DFT results

ScCdInC₂ in P-4m2 by GGA-PBE → unit cell volume 87.80 Å³, number of formula units Z 1, volume per atom 17.56 Å³
CuNi₃Sn₃ in Cm by GGA-PBEsol → cell volume V 228.7 Å³, number of formula units Z 2, volume per atom 16.34 Å³
PCl₃ (phosphorus(III) chloride) in Pnma by r2SCAN+D4 → unit cell volume 452.2 Å³, number of atoms in the cell 16, volume per atom 28.26 Å³
Rb₂Te (dirubidium telluride) in P6₂22 by r2SCAN+rVV10 → unit cell volume (9 atoms) 372.2 Å³, volume per atom 41.36 Å³
Ta2MoS8 in Cmmm by vdW-DF-cx → conventional cell volume 551.7 Å³, number of atoms in the cell 22
BaSrAu₃ in Amm2 by GGA-PBEsol → cell volume 557.4 Å³, number of formula units Z 4
Mo₅Ag₃ in Cmm2 by EAM (force field) → unit-cell volume 263.5 Å³, number of atoms in the cell 16
Ta₅VC₂N₄ in Cm by GGA-PBE → volume of the conventional unit cell (24 atoms) 276.1 Å³
SmZnTl in P6₃/mmc by r2SCAN meta-GGA → cell volume V (Z = 2) 143.5 Å³
CoCu in P6₃/mmc by GGA-PBEsol → unit cell volume (4 atoms) 43.80 Å³
CsSnVSe₄ in P-1 by r2SCAN+rVV10 → conventional cell volume (Z = 2) 453.0 Å³
Ca2PtZn2 in C2/c by r2SCAN meta-GGA → conventional cell volume (20 atoms) 432.2 Å³
ordered K₃CuI₀.₅Br₁.₅ in C2 by PET-MAD-S 1.6 (machine-learned potential) → unit-cell volume (24 atoms) 917.9 Å³
Au (gold) by GGA-PBEsol → unit cell volume (4 atoms) 68.06 Å³
BeSe (beryllium selenide) in P-3m1 by optB86b-vdW → volume of the conventional unit cell (4 atoms) 73.74 Å³
LiTiPd₂ in P4/mmm by r2SCAN meta-GGA → cell volume V 57.96 Å³, number of atoms in the cell 4, volume per atom 14.49 Å³
Be4(BO4)(PO4) in R3 by r2SCAN0 → cell volume (hexagonal axes, Z = 9) 1013 Å³, volume per atom 8.040 Å³
Co₂O₂(SO₄)·3H₂O in Cc by r2SCAN+rVV10 → unit cell volume (144 atoms) 1174 Å³
Ga4AlPAs4 in R3m by GFN1-xTB (tight binding) → cell volume V (hexagonal axes) 697.7 Å³, number of atoms in the cell 30, volume per atom 23.26 Å³
SnPtS₂Se₂ in Imm2 by PET-OMat-S (machine-learned potential) → unit-cell volume 591.8 Å³, number of formula units Z 4
TaMoPd₁₀ in C2/m by PET-OMat-S (machine-learned potential) → unit cell volume (24 atoms) 369.2 Å³
In2AlGaSe6 in P1 by GGA-PBEsol → cell volume 268.6 Å³, number of formula units Z 1, volume per atom 26.86 Å³
ordered Ta₀.₅Nb₀.₅As₀.₅P₀.₅ in Imm2 by PET-OMat-S (machine-learned potential) → cell volume (8 atoms) 135.0 Å³, volume per atom 16.87 Å³
Al₂PCl in Pmn2₁ by SevenNet-0+D3(BJ) (machine-learned potential) → conventional cell volume (Z = 2) 188.7 Å³, volume per atom 23.59 Å³